r2SCAN run on Pt5Rh2Fe [Fmmm] finished: electric field gradient (EFG) V_zz at iron nuclei = -3.30 ×10²¹ V/m², η of the EFG at Fe = 0.43, electric field gradient (EFG) V_zz at rhodium nuclei = -1.92 ×10²¹ V/m²
r2SCAN run on NiCrGd2Si4(013) surface [Pmmn] finished: surface energy γ = 1.66 J m⁻²